r2SCAN+rVV10 predicts that a film of Sr(001) on Mo2C(111) has a work of separation of 1.87 J/m², a work of adhesion (at most twice the metal's surface energy) of 0.84 J/m², a contact angle of 0 degrees and a spacing of 1.63 Å.

PBEsol predicts that Ni2Al3 (P6_3/mmc) (lattice fixed to that of Ni2Si3) has a density of states within about 0.2 eV of the Fermi level of 0.491 states/eV per atom.

r2SCAN gives NaAm(CO3)2 (Pmc2_1) an electron mass (along a) of 3.2 m_e and an electron mass (along c) of 32 m_e.

r2SCAN gives the (Ga_Sn + Al_Sn) complex in rutile SnO2 a binding energy (positive if they attract) (Al_Sn(0) + Ga_Sn(-1) → Al_Sn–Ga_Sn(-1)) of 0.11 eV and a binding energy (positive if they attract) (Al_Sn(-1) + Ga_Sn(-1) → Al_Sn–Ga_Sn(-2)) of -0.41 eV.

r2SCAN predicts that a ScGa/AlGaN2(0001) Schottky junction has an interface energy of -0.13 J/m².

WC predicts that Cs2P2SO5 (Imm2) (-2% biaxial strain in the (001) plane) has a calculated band gap of 4.16 eV.

r2SCAN+rVV10 with HSE06 band edges gives cubic CaSe(100) on cubic InP(100) a valence offset (film less substrate) of -0.899 eV and a conduction offset (film less substrate) of 0.566 eV.

r2SCAN+rVV10 predicts that Ba2HgMoO6 (Fm-3m) has a volume of 14.9 Å³ per atom.

r2SCAN gives DySe (Fm-3m) a reflectance (450 nm) of 23 %, a reflectance (550 nm) of 65 %, a reflectance (633 nm) of 80 % and a reflectance (650 nm) of 82 %.

SevenNet-0 (machine-learned potential) gives InGa2Al2As5 (I-4m2) (-1.5% [110] uniaxial strain) a volume of 24.6 Å³ per atom.

vdW-DF predicts that a sheet of BaV2F12 (P1) (1 layer) has a surface electron affinity of 6.78 eV.

BEEF-vdW predicts that Al2CO (R-3m) has a volume of 10.1 Å³ per atom.

HSE06 + SOC gives hole transport in In2GaAs3 (I-4m2) a highest power factor over relaxation time (with a coefficient of at least 100 microvolt per K, 300 K) of 5.5 ×10¹⁰ W/(m K² s) and a highest power factor over relaxation time (with a coefficient of at least 100 microvolt per K, 600 K) of 22 ×10¹⁰ W/(m K² s).

r2SCAN+rVV10 predicts that R-3m YOF(0001) on R-3c TeO3(0001) has a work of separation of 0.634 J/m², a shortest distance across of 1.90 Å and an interface dipole of -1.34 eV.

r2SCAN+rVV10 predicts that CsTmZnTe3(011) surface (Cmcm) (top layer Zn, then Te) has a surface energy of 0.41 J/m².

DD-RSH-CAM predicts that the point defect Nb_Hf in HfTiO4 (P-1) has an emission width at 300 K (hole capture at charge 0) of 0.68 eV.